Within DFT (r2SCAN), O 1s core-level photoemission in 4H-barium ruthenate (reference: IrO2, in space group 136) is found to have a BE relative to EF of 529.13 eV, a core-level binding energy shift of -0.87 eV, a core-level shift in the initial-state approximation of -0.99 eV and a screening contribution to the core-level shift of 0.12 eV.

Ti 2p core-level photoemission in InTi3N (Pm-3m) (reference: titanium, in space group 194) was studied in DFT (r2SCAN), where its BE relative to EF equals 453.90 eV, its core-level binding energy shift equals 0.10 eV, its core-level shift in the initial-state approximation equals 0.21 eV and its screening contribution to the core-level shift equals -0.10 eV.

Within DFT (r2SCAN), Si 2p core-level photoemission in AuYSi (P6_3/mmc) (reference: silicon, in space group 227) is found to have a BE relative to EF of 98.64 eV, a core-level binding energy shift of -0.15 eV, a core-level shift in the initial-state approximation of 0.24 eV and a screening contribution to the core-level shift of -0.40 eV.

Ni 2p core-level photoemission in ZnNi3Pa2Ge4 (P-4m2) (reference: NiAl, in space group 221) was studied in DFT (r2SCAN), where its BE relative to EF equals 852.96 eV, its core-level binding energy shift equals 0.16 eV, its core-level shift in the initial-state approximation equals 0.27 eV and its screening contribution to the core-level shift equals -0.11 eV.